Calculations on KMoO$_{3}$(IO$_{3}$) [P2$_{1}$/c, No. 14] with r2SCAN yield a mean Bader charge (K) of 0.90 e, a mean Bader charge (Mo) of 2.79 e, a mean Bader charge (I) of 2.67 e and a mean Bader charge (O) of -1.06 e. Calculations on Ag$_{6}$Au [R$\bar{3}$m, No. 166] with r2SCAN yield a mean Bader charge (Ag) of 0.06 e and a mean Bader charge (Au) of -0.37 e.